Compound, Space group, Case, Theory, Remark, Result, experiment
wurtzite AlAs, P6₃mc, -, HSE06 hybrid DFT, -, "calculated direct gap Eg,dir 2.549 eV", "AlAs (F-43m): smallest direct gap 3.1 eV (300 K, at Gamma)"
IrSbP, P2₁/c, at 600 K, r2SCAN meta-GGA, -, "lattice contribution to the thermal conductivity 16 W/mK; lattice thermal conductivity without isotope scattering 16 W/mK; κL at 100 nm grain size 8.6 W/mK; phonon thermal diffusivity 7.3 mm²/s; CV 2.16 MJ/(m³ K); anharmonic linewidth/frequency (heat-capacity-weighted, %) 0.83", -
PdNF, P-1, -, r2SCAN+rVV10, -, Bader volume averaged over Pd sites 16.4 Å^3; Bader volume averaged over N sites 10.9 Å^3; Bader volume averaged over F sites 13.5 Å^3, -
C10H16B2Cl6P2, Cmc21, -, HSE06 hybrid DFT, -, calculated smallest direct gap 5.16 eV; calculated fundamental gap including spin–orbit effects 5.16 eV, -
NaCl-type HfC, -, -, r2SCAN with spin–orbit coupling, "The undoped crystal's own electrons and holes change the coefficient by 10 μV/K or more up to 10²¹ per cm³ at 300 K, up to 10²¹ at 600 K and up to 10²¹ at 900 K, and the second set's often at heavier doping and lower temperature too. Those values, of which some even have their sign reversed, hang on the overlap, and on giving electrons and holes the same relaxation time. r2SCAN can close a real gap. HSE06 gives these bands no gap", thermopower of the undoped material at room temperature assuming DOS-proportional scattering -7 μV/K; thermopower of the undoped material at 600 K assuming DOS-proportional scattering -7 μV/K; thermopower of the undoped material at 900 K assuming DOS-proportional scattering -9 μV/K, -
Sn(100) on ZnO(10−10) (wurtzite structure), -, -, r2SCAN+rVV10, -, interface spacing 2.24 Å, -
AlPSiS, P3m1, -, DFT-LDA, without LO-TO splitting, highest optical phonon frequency at Γ 527 1/cm, -
Sr2Zn7Ga, P-4m2, -, r2SCAN meta-GGA, -, interband ε2 at 3 eV 6.0; interband ε2 at 5 eV 4.4, -
Ge13C, I-4m2, -2% biaxial strain in the (001) plane, GFN1-xTB (tight binding), -, "near-Fermi-level density of states (DOS, window half-width ≈ 0.4 eV) 0.114 states/eV per atom; strain energy 7.110 meV per atom; mean in-plane stress σ∥ (positive = tensile) -2.520 GPa", -
Sr₃O(CO₄), I4/mcm, "point defect Ba_Sr, site 4a at 0 0 0.25, in the growth that favours it most", r2SCAN with HSE06 band edges, further charges may be stable, formation energy ΔEf with the Fermi level at the center of the bandgap 0.45 eV, -
BaZnAsF, P4/nmm, hole carriers, HSE06 with spin–orbit coupling, -, highest power factor normalised by the relaxation time at room temperature 8.8 ×10¹⁰ W/(m K² s); highest power factor normalised by the relaxation time at 600 K 26 ×10¹⁰ W/(m K² s); highest power factor normalised by the relaxation time at 900 K 44 ×10¹⁰ W/(m K² s), -
Nb₂Pd, C2/m, -, rev-vdW-DF2, -, "near-Fermi-level density of states (DOS, window half-width ≈ 0.4 eV) 0.778 states/eV per atom", -
YAg₄Zn₂, I4/mmm, -, r2SCAN meta-GGA, -, "perceptual lightness L* 84; colour parameter a* -1; CIELAB b* (+ yellow, − blue) 11; chroma C* 11", -
Sc₄Nb₂N₃S₃, C2/c, -, r2SCAN meta-GGA, -, "plasma frequency 2.37 eV; rms band velocity at the Fermi level 3.05 ×10⁵ m/s; bulk resistivity × electron mean free path 28.8 ×10⁻¹⁶ Ω m²; ωp,min 1.52 eV; max. plasma freq. 2.85 eV; figure of merit ρλ along the optimal transport axis 20.2 ×10⁻¹⁶ Ω m²", -
NiCo₆Pt, P6̄m2, -, MACE-MPA-0 (machine-learned potential), -, lowest zone-center optical phonon frequency (negative if imaginary) 98.00 1/cm, -
Zn12Sn, I4/mmm, -, r2SCAN meta-GGA, -, interband ε2 at 3 eV 7.5; interband ε2 at 5 eV 1.6, -
Sc₂Fe₂B₂C, C2/m, -, r2SCAN meta-GGA, -, electric field gradient Vzz at B -1.19 ×10²¹ V/m²; (Vxx − Vyy)/Vzz at the B site 0.95; magnitude of the B quadrupole coupling constant 1.16 MHz; highest ν_NQR(B) 0.665 MHz; electric field gradient Vzz at C -2.32 ×10²¹ V/m²; (Vxx − Vyy)/Vzz at the C site 0.68, -
Ba4Ir3O10, P21/c, "neutral Ir vacancy, site 2a at 0 0 0, Ir-rich", r2SCAN meta-GGA, -, ΔEf 0.62 eV, -
PbVF₅, I4/m, -, HSE06 hybrid DFT, -, calculated Eg 2.87 eV, -
Mg2Au6ZnAl, P-1, -, r2SCAN meta-GGA, -, formation enthalpy -0.36 eV/atom, -
SrMoO₃, Ibam, -, r2SCAN+U, -, convex hull distance ΔE_hull 0.0 meV per atom; density 5.98 g/cm^3, "SrMoO3 (perovskite, Pm-3m): density 6.12 g/cm³ (from unit-cell volume)"
La₃Sn₂Ge₂, Immm, -, r2SCAN meta-GGA, -, electric field gradient Vzz at Sn -18.8 ×10²¹ V/m²; (Vxx − Vyy)/Vzz at the Sn site 0.32; electric field gradient Vzz at Ge -11.2 ×10²¹ V/m²; (Vxx − Vyy)/Vzz at the Ge site 0.05; magnitude of the Ge quadrupole coupling constant 53.0 MHz; highest ν_NQR(Ge) 8.83 MHz, -
Ca₅P₈, C2/m, "point defect C_P, site 4i at 0.45 0 0.34, in the growth that favours it most", r2SCAN with HSE06 band edges, further charges may be stable, formation energy ΔEf with the Fermi level at the center of the bandgap 2.83 eV, -
Ba₂HfZrO₆, Fm3̄m, "-3% biaxial strain in the (001) plane, other dimensions held", r2SCAN meta-GGA, -, lowest zone-center optical phonon frequency (negative if imaginary) -100.2 1/cm, -
PtIn, C2/m, (101̄) facet, r2SCAN meta-GGA, -, work function 4.56 eV, -
BaZnO₂, R3̄m, -, r2SCAN shifted to the HSE06 gap, -, ordinary index no at 589 nm (E ⊥ c) 1.74; refractive index for 589 nm light polarised parallel to the c-axis 1.90, -
KNaTeO₃, P3̄, -, HSE06 hybrid DFT, -, calculated smallest direct gap 5.00 eV; calculated fundamental gap including spin–orbit effects 4.68 eV; calculated lowest direct bandgap including spin-orbit interaction 4.99 eV, -
Sc₂FeAl, P4/mmm, -, r2SCAN meta-GGA, -, Sc 3d electron count per atom (filled states) 1.9; DOS-weighted average of E − EF over occupied Sc 3d states -1.53 eV; Fe 3d electron count per atom (filled states) 6.8; DOS-weighted average of E − EF over occupied Fe 3d states -1.91 eV; Al 3p electron count per atom (filled states) 2.5; DOS-weighted average of E − EF over occupied Al 3p states -2.22 eV, -
Mg₃Pb₃Se₅Te, P3m1, -, HLE16, -, direction-averaged hole mass mh (harmonic mean) 1.576 m₀, -
RhPdGa, I4mm, -, r2SCAN meta-GGA, -, Ga 4p electron count per atom (filled states) 2.0; DOS-weighted average of E − EF over occupied Ga 4p states -4.30 eV, -
Hf₂ZrIrCu₂Al₃, Amm2, -, r2SCAN meta-GGA, -, interband ε2 at 3 eV 13; interband ε2 at 5 eV 8.8, -
AgTe₄Se₇, Cm, -, r2SCAN+rVV10, -, formation enthalpy 0.06 eV/atom, -